DFT results

CaThTa₂O₈ (space group C2) by r2SCAN, quasi-harmonic to first order, at constant pressure, with the electrons' part, if any -> Cp(300 K) from r2SCAN 234 J/(mol K)
ZnScGaO₄ (space group R3m) by r2SCAN, quasi-harmonic to first order, at constant pressure, with the electrons' part, if any -> Cp(300 K) from r2SCAN 135.1 J/(mol K)
B₂₁O₂₄N₅ (space group C2) by r2SCAN, quasi-harmonic to first order, at constant pressure, with the electrons' part, if any (remark: relaxed again to a c axis 7% shorter than its try's) -> Cp(300 K) from r2SCAN 590 J/(mol K)
Mg3IrO6 (space group R-3) by r2SCAN, quasi-harmonic to first order, at constant pressure, with the electrons' part, if any -> Cp(300 K) from r2SCAN 190 J/(mol K)